Simulation summary

Task: estimate the r2SCAN+rVV10 result for BeZnTe2 [Pna2_1, #33].
Answer: energy above hull 10 meV/atom, cohesive energy 3.13 eV/atom, density 5.46 g/cm³ and formation energy with spin-orbit coupling -0.477 eV/atom

Q: What does DFT (r2SCAN) give for Np3CmO8 [R-3m, #166]?
A: The energy above hull is 15 meV/atom, the cohesive energy is 6.88 eV/atom, the density is 11.29 g/cm³, the net moment is 15 μB per formula unit and the formation energy with spin-orbit coupling is -3.588 eV/atom.